{"compound": "KAlH2", "space_group": "Cmcm", "method": "r2SCAN meta-GGA", "E_above_hull [meV atom⁻¹]": 10, "cohesive energy (E_coh) [eV/atom]": 2.53, "ρ [g/cm3]": 1.46}
{"compound": "CeLaH2Se2", "space_group": "P-6m2", "method": "r2SCAN meta-GGA", "E_above_hull [meV atom⁻¹]": 1, "cohesive energy (E_coh) [eV/atom]": 4.65, "ρ [g/cm3]": 6.25}
{"compound": "VMnK2Cl6", "space_group": "P21/c", "method": "r2SCAN+U", "E_above_hull [meV atom⁻¹]": 14, "ρ [g/cm3]": 2.70}
{"compound": "PuNa2KCl6", "space_group": "R3", "method": "r2SCAN+U", "E_above_hull [meV atom⁻¹]": 31, "ρ [g/cm3]": 3.11}
{"compound": "C30H30N2O16Y2", "space_group": "P-1", "method": "r2SCAN+rVV10", "E_above_hull [meV atom⁻¹]": 147, "cohesive energy (E_coh) [eV/atom]": 5.23, "ρ [g/cm3]": 1.82}
{"compound": "TlYP2S6", "space_group": "P21", "method": "r2SCAN meta-GGA", "E_above_hull [meV atom⁻¹]": 0.0, "cohesive energy (E_coh) [eV/atom]": 4.01, "ρ [g/cm3]": 3.78, "E_form (SOC) [eV/atom]": -0.922}
{"compound": "RbCa(CO3)F", "space_group": "P-6m2", "method": "r2SCAN meta-GGA", "E_above_hull [meV atom⁻¹]": 22, "cohesive energy (E_coh) [eV/atom]": 5.43, "ρ [g/cm3]": 3.24}
{"compound": "RhSBr", "space_group": "C2/m", "method": "r2SCAN+rVV10", "E_above_hull [meV atom⁻¹]": 27, "cohesive energy (E_coh) [eV/atom]": 4.04, "ρ [g/cm3]": 5.61}
{"compound": "Ag2Sn3Se4", "space_group": "C2/m", "method": "r2SCAN+rVV10", "E_above_hull [meV atom⁻¹]": 73, "cohesive energy (E_coh) [eV/atom]": 3.36, "ρ [g/cm3]": 6.64, "E_form (SOC) [eV/atom]": -0.289}
{"compound": "Rb2NaAlCl6", "space_group": "Fm-3m", "method": "r2SCAN+rVV10", "E_above_hull [meV atom⁻¹]": 0.0, "cohesive energy (E_coh) [eV/atom]": 3.59, "ρ [g/cm3]": 2.86}
{"compound": "CoSr2BaO5", "space_group": "I4/mcm", "method": "r2SCAN+U", "E_above_hull [meV atom⁻¹]": 0.0, "ρ [g/cm3]": 5.42}
{"compound": "Ba2LaCu2TaO8", "space_group": "P4/mmm", "method": "r2SCAN meta-GGA", "E_above_hull [meV atom⁻¹]": 0.0, "cohesive energy (E_coh) [eV/atom]": 5.97, "ρ [g/cm3]": 7.41, "E_form (SOC) [eV/atom]": -2.653}
{"compound": "UBi3Rb3Te8", "space_group": "R-3m", "method": "r2SCAN+rVV10", "E_above_hull [meV atom⁻¹]": 27, "cohesive energy (E_coh) [eV/atom]": 3.17, "ρ [g/cm3]": 5.88, "E_form (SOC) [eV/atom]": -0.711}
{"compound": "U2ScK3Se6", "space_group": "C2/m", "method": "r2SCAN+rVV10", "E_above_hull [meV atom⁻¹]": 11, "cohesive energy (E_coh) [eV/atom]": 4.64, "ρ [g/cm3]": 5.34, "E_form (SOC) [eV/atom]": -1.688}
{"compound": "CoNi2AgF8", "space_group": "Cmmm", "method": "r2SCAN+U", "E_above_hull [meV atom⁻¹]": 36, "ρ [g/cm3]": 5.00}
{"compound": "SnPbCd2Rb4", "space_group": "Amm2", "method": "r2SCAN meta-GGA", "E_above_hull [meV atom⁻¹]": 0.0, "cohesive energy (E_coh) [eV/atom]": 1.67, "ρ [g/cm3]": 4.36, "E_form (SOC) [eV/atom]": -0.278}
{"compound": "Zr2Ba3S7", "space_group": "Cmmm", "method": "r2SCAN+rVV10", "E_above_hull [meV atom⁻¹]": 78, "cohesive energy (E_coh) [eV/atom]": 5.48, "ρ [g/cm3]": 4.34}
{"compound": "UOI3", "space_group": "C2/m", "method": "r2SCAN+rVV10", "E_above_hull [meV atom⁻¹]": 0.0, "cohesive energy (E_coh) [eV/atom]": 4.31, "ρ [g/cm3]": 6.17, "E_form (SOC) [eV/atom]": -1.696}
{"compound": "InMgKI4", "space_group": "P21/m", "method": "r2SCAN+rVV10", "E_above_hull [meV atom⁻¹]": 45, "cohesive energy (E_coh) [eV/atom]": 2.71, "ρ [g/cm3]": 3.99, "E_form (SOC) [eV/atom]": -1.094}
{"compound": "C12H25NO13", "space_group": "P1", "method": "r2SCAN+rVV10", "E_above_hull [meV atom⁻¹]": 193, "cohesive energy (E_coh) [eV/atom]": 4.40, "ρ [g/cm3]": 1.66}
{"compound": "ZnO", "space_group": "I4/m", "method": "r2SCAN meta-GGA", "E_above_hull [meV atom⁻¹]": 116, "cohesive energy (E_coh) [eV/atom]": 3.68, "ρ [g/cm3]": 4.82, "measured": "ZnO (P63mc): cohesive energy = 174 kcal/mol (four-coordinate structure); ZnO (phase not stated): density = 5606 kg/m³ (hexagonal)"}
{"compound": "Ag2PbRuCl8", "space_group": "P-1", "method": "r2SCAN+rVV10", "E_above_hull [meV atom⁻¹]": 40, "cohesive energy (E_coh) [eV/atom]": 3.11, "ρ [g/cm3]": 4.71, "E_form (SOC) [eV/atom]": -0.862}
{"compound": "ThTa6Cl18", "space_group": "R-3", "method": "r2SCAN+rVV10", "E_above_hull [meV atom⁻¹]": 0.0, "cohesive energy (E_coh) [eV/atom]": 4.97, "ρ [g/cm3]": 5.08, "E_form (SOC) [eV/atom]": -1.765}
{"compound": "PuGeF7", "space_group": "P21", "method": "r2SCAN+U", "E_above_hull [meV atom⁻¹]": 0.0, "ρ [g/cm3]": 5.74}
{"compound": "orthorhombic BaCl2", "space_group": "Pnma", "method": "r2SCAN+rVV10", "E_above_hull [meV atom⁻¹]": 0.0, "cohesive energy (E_coh) [eV/atom]": 4.65, "ρ [g/cm3]": 3.99, "measured": "cohesive energy = 1282 kJ/mol (298 K, standard enthalpy of atomisation), density = 3.86 g/cm³ (α)"}
{"compound": "α-HC(NH2)2SnI3", "space_group": "Amm2", "method": "r2SCAN meta-GGA", "E_above_hull [meV atom⁻¹]": 58, "cohesive energy (E_coh) [eV/atom]": 3.35, "ρ [g/cm3]": 3.51, "E_form (SOC) [eV/atom]": -0.353}
{"compound": "TaLu3O7", "space_group": "Cmcm", "method": "r2SCAN meta-GGA", "E_above_hull [meV atom⁻¹]": 47, "cohesive energy (E_coh) [eV/atom]": 7.34, "ρ [g/cm3]": 9.86, "E_form (SOC) [eV/atom]": -3.625}
{"compound": "TiK2Br4F2", "space_group": "C2/m", "method": "r2SCAN+rVV10", "E_above_hull [meV atom⁻¹]": 40, "cohesive energy (E_coh) [eV/atom]": 3.87, "ρ [g/cm3]": 3.56}
{"compound": "CuHgF4", "space_group": "I4/mcm", "method": "r2SCAN+U", "E_above_hull [meV atom⁻¹]": 0.0, "ρ [g/cm3]": 7.32, "E_form (SOC) [eV/atom]": -1.744}
{"compound": "Pb2UO10P2", "space_group": "P-1", "method": "r2SCAN meta-GGA", "E_above_hull [meV atom⁻¹]": 0.0, "cohesive energy (E_coh) [eV/atom]": 5.57, "ρ [g/cm3]": 6.23, "E_form (SOC) [eV/atom]": -2.445, "measured": "density = 6.23 g/cm³ (parsonsite)"}
{"compound": "Fe2Ra2LiN3", "space_group": "C2/c", "method": "r2SCAN meta-GGA", "E_above_hull [meV atom⁻¹]": 0.0, "cohesive energy (E_coh) [eV/atom]": 4.07, "ρ [g/cm3]": 6.97, "E_form (SOC) [eV/atom]": -0.547}
{"compound": "Cd2RbCs3Cl8", "space_group": "P-3m1", "method": "r2SCAN+rVV10", "E_above_hull [meV atom⁻¹]": 97, "cohesive energy (E_coh) [eV/atom]": 3.07, "ρ [g/cm3]": 3.26}